Crystal & Space group & Method & Phonon mean free path at 50% cumulative lattice thermal conductivity at room temperature (BTE, r2SCAN) [nm] & Isotope-pure κ$_{ph}$ at room temperature, averaged over directions (BTE, r2SCAN) [W m⁻¹ K⁻¹] & 4ph scattering rate Γ$_{4ph}$ normalised by the total rate for heat-carrying modes at room temperature (BTE with r2SCAN force constants) [%] & Lattice thermal conductivity along the most conductive direction at room temperature (dispersion-corrected r2SCAN) [W m⁻¹ K⁻¹] \\
\hline
NbSe$_2$Br$_2$ & C2/m & r2SCAN+rVV10 & 48.0 & 3.63 & 7 & 6.1 \\